Computed values

Task: estimate the Boltzmann equation in r2SCAN, with Mg's mass set to 40.1 result for MgRh₂O₄ (P2/m) (temperature: 300, grain: 20, mass of: Mg, mass: 40.1).
Answer: wave-like tunneling fraction of the lattice thermal conductivity at room temperature from the Boltzmann transport equation in r2SCAN with the mass of one element altered 2 %, r2SCAN BTE 4ph share of heat-carrying phonon scattering at room temperature with mass substitution on one element 9 %, phonon MFP at 50% κL accumulation at room temperature from the r2SCAN BTE with the atomic mass of one element modified 26.4 nm and average lattice thermal conductivity at room temperature for a grain size of 20 nm (BTE, r2SCAN, atomic mass of one element modified) 6.80 W/mK